La2H5 (space group I41/amd), electron transport by r²SCAN + SOC (remark: The undoped crystal's own electrons and holes change the coefficient by 10 μV/K or more up to 10²¹ per cm³ at 300 K, up to 10²¹ at 600 K and up to 10²¹ at 900 K, and the second set's often at heavier doping and lower temperature too. Those values hang on the overlap, and on giving electrons and holes the same relaxation time. r2SCAN can close a real gap. HSE06 gives these bands no gap) -> thermopower at 300 K for a doping level of 1e+18 cm⁻³ -6 μV/K, thermopower at 300 K for a doping level of 1e+19 cm⁻³ -6 μV/K, thermopower at 300 K for a doping level of 1e+20 cm⁻³ -6 μV/K, thermopower at 300 K for a doping level of 1e+21 cm⁻³ -10 μV/K
In7N3As3Sb (space group Imm2) by PBEsol -> density of states N(E) averaged over approximately EF ± 0.4 eV 0.167 states/eV per atom